Simulation summary

| Formula | Symmetry | Theory | Result |
|---|---|---|---|
| TiVNb2S8 | P-3m1 | rVV10 | cell volume V 232.0 Å³; number of formula units Z 1; volume per atom 19.34 Å³ |
| Ca2Sc3Bi4 | P2_1/c | r2SCAN+rVV10 | cell volume V 493.4 Å³; number of formula units Z 2 |
| BaMnV2O8 | C2/m | r2SCAN+U | cell volume V (Z = 2) 349.7 Å³ |
| Cs2Li3AgCl4I2 | P1 | DFT-r2SCAN | cell volume V (Z = 1) 387.3 Å³ |
| Ba2La2Cu13 | R-3m | DFT-r2SCAN | cell volume V (hexagonal axes, Z = 3) 1131 Å³ |
| K2Li4Te5 | Immm | DFT-r2SCAN | cell volume V 634.9 Å³; number of formula units Z 2 |
| Rb2LiSbCl6 | Fm-3m | DFT-r2SCAN | cell volume V 1119 Å³; number of formula units Z 4; volume per atom 27.97 Å³ |
| Ru5Rh | Amm2 | DFT-r2SCAN | cell volume V (Z = 2) 162.2 Å³ |
| SrCu2In2 | I4/mmm | DFT-r2SCAN | cell volume V 221.0 Å³; number of atoms in the cell 10 |
| rock-salt RaSe | Fm-3m | GAM | cell volume V (8 atoms) 338.0 Å³ |
| In4NPAs2 | R3m | GFN1-xTB (tight binding) | cell volume V (hexagonal axes) 589.8 Å³; number of formula units Z 3 |
| BaInSn | P-6m2 | DFT-r2SCAN | cell volume V (Z = 1) 106.4 Å³ |
| Ta2CN | P-6m2 | MACE-MPA-0 (machine-learned potential) | cell volume V (Z = 1) 45.08 Å³ |
| Eu2Ca4Sn5Pb3 | C2 | DFT-r2SCAN | cell volume V (Z = 2) 894.1 Å³ |
| Ru2Co2NiRh | Pmm2 | MACE-MPA-0 (machine-learned potential) | cell volume V (6 atoms) 76.34 Å³ |
| GaCoF6 | R-3 | DFT-r2SCAN | cell volume V (hexagonal axes) 277.5 Å³; number of formula units Z 3 |